DFT results

At the LDA level, Mg2YAu2 [I4/mmm] shows a unit cell volume (10 atoms) of 201.3 Å³.